Simulation summary

r2SCAN with HSE06 band edges run on Sc6WO12 (space group R-3), vacant O site, Wyckoff site 18f, x = 0.02, y = 0.22, z = 0.39 (remark: further charges may be stable) finished: zero-phonon line for hole capture in charge state +1 = 3.74 eV, avg. phonon energy (h⁺ capture at q = +1) = 79 meV, Eem (radiative h⁺ capture, initial charge +1) = 2.85 eV